Calculated properties

formula	symmetry	method	result
tetragonal Ge1 N1 Ni1 Sr1	P4/nmm	r²SCAN+rVV10	cell volume (8 atoms) 128.7 Å³
monoclinic InYAl2N4 (indium yttrium aluminum nitride)	Cm	vdW-DF2	unit cell volume (16 atoms) 236.3 Å³; volume per atom 14.77 Å³
Ba2SrMg3	P4/mmm	DFT (r2SCAN)	volume of the unit cell (Z = 1) 241.4 Å³
La12OCl34	Pm	DFT (r2SCAN)	cell volume V 1287 Å³; number of atoms in the cell 47
triclinic Na2UF6 (sodium uranium fluoride)	P-1	r²SCAN+U	volume of the conventional unit cell (Z = 2) 231.3 Å³
orthorhombic Nb-Cr-Mo compound NbCr5Mo6	Immm	DFT (r2SCAN)	conventional cell volume (Z = 2) 338.0 Å³
TeO2	P42/mbc	r²SCAN+D3(BJ)	cell volume 384.6 Å³; number of formula units Z 8; volume per atom 16.02 Å³
orthorhombic W-Ag compound WAg	Cmme	DFT (r2SCAN)	volume of the unit cell (8 atoms) 132.2 Å³; volume per atom 16.52 Å³
Cs2FI	R-3m	MACE-MPA-0 (machine-learned potential)	volume of the unit cell (hexagonal axes, Z = 3) 492.6 Å³; volume per atom 41.05 Å³
triclinic As1 Bi1 Mn1 O5	P-1	hybrid DFT (HSE06)	unit cell volume 225.6 Å³; number of formula units Z 2
trigonal Ti6N (titanium nitride)	P-31m	SCAN	cell volume V (Z = 1) 106.9 Å³; volume per atom 15.28 Å³
cubic RbMgInF6 (rubidium magnesium indium fluoride)	F-43m	DFT (r2SCAN)	volume of the unit cell (Z = 4) 545.4 Å³; volume per atom 15.15 Å³
trigonal YZn2Ge2 (yttrium zinc germanide)	P-3m1	vdW-DF2	cell volume 113.0 Å³; number of atoms in the cell 5
TiTa2N	P4/nmm	DFT (PBEsol)	volume of the conventional unit cell 110.6 Å³; number of formula units Z 2
orthorhombic C1 Si7	Pmm2	GFN1-xTB (tight binding)	unit-cell volume 150.5 Å³; number of atoms in the cell 8; volume per atom 18.81 Å³
orthorhombic Sr-Ag-Tl compound SrAg2Tl	Pmma	DFT (r2SCAN)	unit-cell volume (Z = 2) 204.2 Å³
hexagonal CaZnSi (calcium zinc silicide)	P-6m2	DFT (LDA)	unit-cell volume (Z = 1) 60.50 Å³; volume per atom 20.17 Å³
orthorhombic Ba-Al compound Ba3Al11	Immm	DFT (r2SCAN)	volume of the conventional unit cell (Z = 2) 660.8 Å³
rhombohedral ZrTiN2 (zirconium titanium nitride)	R-3m	DFT (r2SCAN)	unit cell volume (hexagonal axes) 129.9 Å³; number of formula units Z 3
orthorhombic Hg3 S1 Te2	Imm2	Stillinger-Weber (force field)	unit cell volume 366.3 Å³; number of atoms in the cell 12; volume per atom 30.53 Å³
monoclinic C3 Si4 Sn1	Cm	GFN1-xTB (tight binding)	cell volume (Z = 2) 223.0 Å³; volume per atom 13.94 Å³
tetragonal Ba1 Cu1 O6 Sr1 W1	I-4	DFT (PBE)	conventional cell volume 268.6 Å³; number of atoms in the cell 20
monoclinic K1 S2 Sb1	C2/c	DFT (PBE)	unit cell volume 499.5 Å³; number of formula units Z 4
tetragonal Zn-Cd-Al compound Zn2CdAl2	I4/mmm	DFT (LDA)	unit cell volume 172.5 Å³; number of atoms in the cell 10
trigonal Ag-Cu-Au-Sn compound AgCuAu3Sn3	P3m1	DFT (PBEsol)	unit cell volume (Z = 1) 165.5 Å³
tetragonal Ag2HgI4 (silver mercury iodide)	P-42m	DFT (r2SCAN)	cell volume (7 atoms) 268.7 Å³; volume per atom 38.39 Å³
orthorhombic Hf1 Mg2 Pd4 Sc1 Sr2	C222	DFT (r2SCAN)	volume of the conventional unit cell 457.8 Å³; number of atoms in the cell 20
monoclinic Bi2 Li3 S4 Se2 Y1	C2/m	r²SCAN+D4	cell volume 522.5 Å³; number of atoms in the cell 24
Ca6Pt2Ag	Immm	DFT (r2SCAN)	unit cell volume 1028 Å³; number of formula units Z 4
orthorhombic Ni-Ir-Zn compound Ni2Ir3Zn3	Cmmm	DFT (r2SCAN)	unit cell volume 208.0 Å³; number of formula units Z 2
Sc2PBi	R-3m	PET-OMAD-S (machine-learned potential)	unit cell volume (hexagonal axes, Z = 3) 260.7 Å³
Sc3RhAl3Si2	P-62m	DFT (PBEsol)	unit-cell volume (Z = 1) 150.1 Å³